Computed values

## amorphous silicon boron magnesium oxynitride (Si$_{0.63}$B$_{0.21}$Mg$_{0.16}$O$_{1.219}$N$_{0.344}$)
r²SCAN+rVV10 results
remark: a learned potential made the glass
constant-volume specific heat (harmonic approximation, 100 K): 0.258 kJ/(kg K)
constant-volume specific heat (harmonic approximation, 150 K): 0.419 kJ/(kg K)
constant-volume specific heat (harmonic approximation, 200 K): 0.558 kJ/(kg K)
constant-volume specific heat (harmonic approximation, 250 K): 0.676 kJ/(kg K)
constant-volume specific heat (harmonic approximation, 300 K): 0.775 kJ/(kg K)
constant-volume specific heat (harmonic approximation, 400 K): 0.925 kJ/(kg K)

## amorphous Ge11Sb10Te79
r²SCAN+rVV10 results
remark: a learned potential made the glass
constant-volume specific heat (harmonic approximation, 100 K): 0.172 kJ/(kg K)
constant-volume specific heat (harmonic approximation, 150 K): 0.189 kJ/(kg K)
constant-volume specific heat (harmonic approximation, 200 K): 0.196 kJ/(kg K)
constant-volume specific heat (harmonic approximation, 250 K): 0.199 kJ/(kg K)
constant-volume specific heat (harmonic approximation, 300 K): 0.201 kJ/(kg K)
constant-volume specific heat (harmonic approximation, 400 K): 0.204 kJ/(kg K)

## a-Si$_{0.64}$Al$_{0.25}$P$_{0.11}$O$_{x}$
r²SCAN+rVV10 results
remark: a learned potential made the glass
constant-volume specific heat (harmonic approximation, 500 K): 0.975 kJ/(kg K)
constant-volume specific heat (harmonic approximation, 600 K): 1.04 kJ/(kg K)

## amorphous silicon magnesium boron oxynitride (Si$_{0.59}$Mg$_{0.27}$B$_{0.14}$O$_{0.601}$N$_{0.706}$)
r²SCAN+rVV10 results
remark: a learned potential made the glass
constant-volume specific heat (harmonic approximation, 100 K): 0.227 kJ/(kg K)
constant-volume specific heat (harmonic approximation, 150 K): 0.393 kJ/(kg K)
constant-volume specific heat (harmonic approximation, 200 K): 0.540 kJ/(kg K)
constant-volume specific heat (harmonic approximation, 250 K): 0.664 kJ/(kg K)
constant-volume specific heat (harmonic approximation, 300 K): 0.768 kJ/(kg K)
constant-volume specific heat (harmonic approximation, 400 K): 0.922 kJ/(kg K)